First-principles data

rhombohedral Ba4CuZn3Si19 (#161)
functional: r²SCAN
volume of the conventional unit cell (hexagonal axes, Z = 6): 3402 Å³

Hf4PtCu (P4/mmm)
functional: vdW-DF-cx
volume of the conventional unit cell: 111.5 Å³
number of atoms in the cell: 6

tetragonal K3VO4 (potassium orthovanadate) (#121)
functional: LDA
volume of the conventional unit cell (16 atoms): 300.2 Å³

GaP (gallium phosphide)
functional: GFN1-xTB (tight binding)
unit cell volume: 180.2 Å³
number of atoms in the cell: 8

monoclinic Pb2ZrSnO6 (#8)
functional: vdW-DF2
volume of the conventional unit cell: 315.6 Å³
number of atoms in the cell: 20

tetragonal HfTiFe2Ir2Ga2 (#115)
functional: r²SCAN
volume of the conventional unit cell (8 atoms): 110.9 Å³

La(HCO2)3 (R3m)
functional: r2SCAN+rVV10
volume of the unit cell (hexagonal axes, Z = 3): 409.9 Å³

cubic TaAs (tantalum arsenide) (#216)
functional: WC
cell volume V: 188.7 Å³
number of formula units Z: 4

NaCl-type sodium iodide
functional: revPBE+D3(BJ)
unit-cell volume (8 atoms): 258.4 Å³

tetragonal NaLaCd2O4 (#139)
functional: r²SCAN
cell volume V: 224.0 Å³
number of formula units Z: 2
volume per atom: 14.00 Å³

orthorhombic Ca2SnSe4 (#55)
functional: r2SCAN+D3(BJ)-ATM
unit-cell volume: 361.9 Å³
number of formula units Z: 2
volume per atom: 25.85 Å³

monoclinic Ga3SiCN3 (#6)
functional: r²SCAN
unit cell volume: 88.24 Å³
number of atoms in the cell: 8
volume per atom: 11.03 Å³

orthorhombic SrAlGaPo4 (#23)
functional: r²SCAN
unit cell volume: 508.1 Å³
number of atoms in the cell: 14

trigonal Zn2SeTe (#156)
functional: LDA
unit-cell volume: 98.24 Å³
number of formula units Z: 1
volume per atom: 24.56 Å³

TiRuRhIn (F-43m)
functional: r²SCAN
cell volume V (16 atoms): 246.9 Å³
volume per atom: 15.43 Å³

rhombohedral PbGeAs2 (#160)
functional: PBE+D3(BJ)
unit cell volume (hexagonal axes): 357.5 Å³
number of atoms in the cell: 12

AlTi2V2N3 (P63/mmc)
functional: r²SCAN
unit-cell volume: 172.2 Å³
number of formula units Z: 2

double perovskite Ba2MnMoO6 (Fm-3m)
functional: HSE
cell volume V: 546.0 Å³
number of atoms in the cell: 40
volume per atom: 13.65 Å³

rhombohedral In2Al2P3Sb (#160)
functional: LDA
conventional cell volume (hexagonal axes): 586.9 Å³
number of atoms in the cell: 24

bcc lithium metal
functional: LDA
volume of the unit cell: 38.34 Å³
number of atoms in the cell: 2
volume per atom: 19.17 Å³

rhombohedral Al3Ga2PAs4 (#160)
functional: GGA-PBEsol
cell volume V (hexagonal axes): 669.4 Å³
number of formula units Z: 3

B19 WIr
functional: BLYP
unit cell volume: 63.05 Å³
number of formula units Z: 2

orthorhombic SrRuO3 (SRO) (#20)
functional: r²SCAN
volume of the unit cell: 506.4 Å³
number of atoms in the cell: 40

W (Fm-3m)
functional: GFN1-xTB (tight binding)
unit-cell volume: 67.39 Å³
number of atoms in the cell: 4